Computed values

According to r2SCAN+rVV10 and r2SCAN, cinnabar-type HgTe has a strongest Raman line of 103 cm-1, a strongest Raman line percent of area of 65, a strongest Raman line efficiency of 91000 ×10⁻⁹ per cm per sr, a total Raman efficiency of 140000 ×10⁻⁹ per cm per sr and a mean electronic permittivity of 14.58. In experiments on HgTe (phase not stated), the electronic permittivity is 14 (1.4e+18 carriers per cm³, 296 K, n-type, background value at plasma edge, in 22.4 kG field, infrared magnetoplasma reflection).

According to SCAN, a Nb_Zr⁰ center in tetragonal Pt9NbZr2 [P4/mmm] (24-atom supercell, referenced to the pure elements) (remark: doubtful: it includes the strain energy of another functional's geometry) has a formation energy of 2.49 eV.